Simulation summary

titanium ditelluride/ML platinum diselenide junction | r2SCAN+rVV10 | energy per unit area to separate the interface into unrelaxed slabs 0.292 J m⁻² | out-of-plane spacing between the 2D layer and the electrode 3.35 Å | contact work function 5.02 eV | E_vac(with sheet) − E_vac(without sheet) 0.000532 eV
Td-MoTe₂/ML molybdenum ditelluride junction | r2SCAN+rVV10 | energy per unit area to separate the interface into unrelaxed slabs 0.336 J m⁻² | out-of-plane spacing between the 2D layer and the electrode 3.377 Å | contact work function 4.809 eV | E_vac(with sheet) − E_vac(without sheet) -0.024 eV
titanium(101̄1)/ML indium monoselenide junction | r2SCAN+rVV10 (remark: the sheet didn't stay whole) | energy per unit area to separate the interface into unrelaxed slabs 4.91 J m⁻² | out-of-plane spacing between the 2D layer and the electrode 1.39 Å | contact work function 4.05 eV | E_vac(with sheet) − E_vac(without sheet) 1.04 eV
titanium disulfide/ML WSSe (Se side down) junction | r2SCAN+rVV10 | energy per unit area to separate the interface into unrelaxed slabs 0.297 J m⁻² | out-of-plane spacing between the 2D layer and the electrode 3.382 Å | contact work function 5.940 eV | E_vac(with sheet) − E_vac(without sheet) 0.020 eV
palladium(100)/ML lead iodide junction | r2SCAN+rVV10 (remark: the sheet didn't stay whole) | energy per unit area to separate the interface into unrelaxed slabs 1.53 J m⁻² | out-of-plane spacing between the 2D layer and the electrode 2.27 Å | contact work function 5.18 eV | E_vac(with sheet) − E_vac(without sheet) -0.302 eV
ruthenium(0001)/ML phosphorene junction | r2SCAN+rVV10 (remark: the sheet didn't stay whole) | energy per unit area to separate the interface into unrelaxed slabs 3.657 J m⁻² | out-of-plane spacing between the 2D layer and the electrode 1.982 Å | contact work function 5.145 eV | E_vac(with sheet) − E_vac(without sheet) -0.664 eV
indium(101)/ML α-In₂Se₃ (tetrahedral indium down) junction | r2SCAN+rVV10 | energy per unit area to separate the interface into unrelaxed slabs 0.333 J m⁻² | out-of-plane spacing between the 2D layer and the electrode 3.29 Å | contact work function 3.96 eV | E_vac(with sheet) − E_vac(without sheet) 1.56 eV
monolayer GeSe on W(100) | r2SCAN+rVV10 (remark: the sheet didn't stay whole) | energy per unit area to separate the interface into unrelaxed slabs 5.560 J m⁻² | contact work function 4.197 eV | E_vac(with sheet) − E_vac(without sheet) 0.291 eV
antimony(0001)/ML tin disulfide junction | r2SCAN+rVV10 | energy per unit area to separate the interface into unrelaxed slabs 0.265 J m⁻² | out-of-plane spacing between the 2D layer and the electrode 3.34 Å | contact work function 4.15 eV
cobalt(0001)/ML titanium trisulfide junction | r2SCAN+rVV10 (remark: the sheet didn't stay whole) | energy per unit area to separate the interface into unrelaxed slabs 2.41 J m⁻² | out-of-plane spacing between the 2D layer and the electrode 1.97 Å | contact work function 5.06 eV | E_vac(with sheet) − E_vac(without sheet) -0.0827 eV
tantalum(100)/ML platinum disulfide junction | r2SCAN+rVV10 (remark: the sheet didn't stay whole) | energy per unit area to separate the interface into unrelaxed slabs 6.219 J m⁻² | out-of-plane spacing between the 2D layer and the electrode 1.643 Å | contact work function 3.978 eV | E_vac(with sheet) − E_vac(without sheet) 1.536 eV
nickel(111)/ML MoSSe (Se side down) junction | r2SCAN+rVV10 | energy per unit area to separate the interface into unrelaxed slabs 1.18 J m⁻² | out-of-plane spacing between the 2D layer and the electrode 2.28 Å | contact work function 4.99 eV | E_vac(with sheet) − E_vac(without sheet) 0.254 eV
titanium(112̄0)/ML platinum diselenide junction | r2SCAN+rVV10 (remark: the sheet didn't stay whole) | energy per unit area to separate the interface into unrelaxed slabs 6.990 J m⁻² | out-of-plane spacing between the 2D layer and the electrode 0.982 Å | contact work function 3.285 eV | E_vac(with sheet) − E_vac(without sheet) 1.947 eV
monolayer MoSe2 on Ag(100) | r2SCAN+rVV10 | energy per unit area to separate the interface into unrelaxed slabs 0.789 J m⁻² | out-of-plane spacing between the 2D layer and the electrode 2.71 Å | contact work function 4.361 eV
palladium(111)/ML platinum diselenide junction | r2SCAN+rVV10 | energy per unit area to separate the interface into unrelaxed slabs 1.737 J m⁻² | out-of-plane spacing between the 2D layer and the electrode 2.191 Å | contact work function 5.298 eV | E_vac(with sheet) − E_vac(without sheet) -0.174 eV
niobium disulfide/ML tungsten disulfide junction | r2SCAN+rVV10 | energy per unit area to separate the interface into unrelaxed slabs 0.310 J m⁻² | out-of-plane spacing between the 2D layer and the electrode 3.28 Å | contact work function 6.29 eV | E_vac(with sheet) − E_vac(without sheet) -0.493 eV